- Sc2Se3 in Fddd, (001) surface, 22.8 Å film: N12 (remark: doubtful: it includes the strain energy of another functional's geometry) surface energy γ 0.3 J/m^2
- orthorhombic InSbTe in Pnma, (001)-oriented surface: r2SCAN+rVV10 surface energy γ 0.2 J/m^2
- tetragonal Mg3Au2In in P4/mmm, (101)-oriented surface, 12.5 Å slab: r2SCAN surface energy γ 0.9 J/m^2
- tetragonal ordered InAs0.5P0.5 in P-4m2, (100)-oriented surface: r2SCAN+rVV10 surface energy γ 0.8 J/m^2
- hexagonal Ba3(BO3)As in P63/mmc, (11-24)-oriented surface: r2SCAN surface energy γ 0.7 J/m^2
- CuAl(SO4)2 in C2/m, (001) surface: r2SCAN surface energy γ 0.4 J/m^2
- Ga3AlPSb3 in P3m1, (11-20) surface, 8.4 Å film: r2SCAN surface energy γ 0.5 J/m^2
- Zr2NbVSi2 in P-4m2, (110) surface: r2SCAN surface energy γ 2.3 J/m^2
- Ti2NiAs in P21/m, (010) surface, 3.6 Å film: r2SCAN surface energy γ 2.0 J/m^2
- double perovskite Sr2InTaO6, (010)-oriented surface, top layer O, then O and SrO: r2SCAN surface energy γ 1.4 J/m^2
- rock-salt SnTe in Fm-3m, (11-20)-oriented surface, 4.4 Å slab: PBEsol surface energy γ 0.3 J/m^2
- CuAl2PN4 in I-4, (213) surface: r2SCAN (remark: may be polar) surface energy γ 2.5 J/m^2
- rhombohedral Y2Ti2Co15 in R-3m, (01-15)-oriented surface: r2SCAN surface energy γ 2.2 J/m^2
- γ-CoV2O6 in P-1, (110) surface, ending in O over half a plane of O, O, V and V2O2: r2SCAN+U surface energy γ 0.5 J/m^2
- orthorhombic Zr2BN in Cmcm, (001)-oriented surface, 9.5 Å slab: HSE12s (remark: doubtful: it includes the strain energy of another functional's geometry) surface energy γ 2.7 J/m^2
- Sr2IrO5 in Pnma, (102) surface: r2SCAN surface energy γ 0.9 J/m^2
- CdInAsS in R3m, (11-20) surface, 6.3 Å film: LDA (remark: doubtful: it includes the strain energy of another functional's geometry) surface energy γ 0.6 J/m^2
- hexagonal BaRu2Al9 in P6/mmm, (21-30)-oriented surface: r2SCAN surface energy γ 1.4 J/m^2
- triclinic Li3MgTaO5 in P-1, (10-1)-oriented surface: PBEsol surface energy γ 0.9 J/m^2
- monoclinic Ba2P7Br in P21/m, (001)-oriented surface, top layer P, then P and Ba: r2SCAN+rVV10 surface energy γ 0.4 J/m^2
- trigonal CaScIrO6 in P-31c, (0001)-oriented surface, top layer a half-occupied layer of Ca, then 3 O: r2SCAN surface energy γ 0.7 J/m^2
- V3Re4Al in I4/mmm, (105) surface: r2SCAN surface energy γ 3.4 J/m^2
- trigonal CdTiTeO6 in P312, (11-20)-oriented surface, 7.7 Å slab: r2SCAN+D3(BJ)-ATM surface energy γ 1.4 J/m^2
- V2Ru in Cmcm, (001) surface, 10.5 Å film: MACE-MPA-0 (machine-learned potential) surface energy γ 2.4 J/m^2
- orthorhombic K2AgAu in Amm2, (100)-oriented surface: r2SCAN surface energy γ 0.3 J/m^2
- triclinic Pd8GaTe2 in P-1, (010)-oriented surface, 12.0 Å slab: HSE06 (remark: doubtful: it includes the strain energy of another functional's geometry) surface energy γ 1.0 J/m^2
- rhombohedral Sr2Zr7O16 in R-3, (11-23)-oriented surface: r2SCAN surface energy γ 0.9 J/m^2
- hexagonal Zr4GeC2S in P-6m2, (11-20)-oriented surface, 8.4 Å slab: r2SCAN+D3(BJ) (remark: doubtful: it includes the strain energy of another functional's geometry) surface energy γ 2.4 J/m^2
- trigonal Mn3Zn2Ga in P-3m1, (10-11)-oriented surface: r2SCAN (remark: perhaps lowered by a distortion) surface energy γ 1.4 J/m^2
- Zr2TaRh in P4/mmm, (110) surface, 7.0 Å film: PET-OMAD-S (machine-learned potential) surface energy γ 1.8 J/m^2
- monoclinic Na3BiO4 in P2/c, (10-1)-oriented surface: r2SCAN surface energy γ 0.6 J/m^2
- cubic ScTiIrNi in F-43m, (110)-oriented surface, 6.6 Å slab: r2SCAN+rVV10 surface energy γ 1.9 J/m^2